Calculated properties

Crystal; Space group; Case; Theory; r2SCAN superconducting critical temperature from the anisotropic Eliashberg equations with any spin–orbit coupling (SOC) correction applied [K]
AlSc3O; Pm-3m; spin-orbit: if heavy; anisotropic Eliashberg theory in r2SCAN; 0.8
In3Pd2Mg; Cmcm; -; anisotropic Eliashberg theory in r2SCAN; 0.0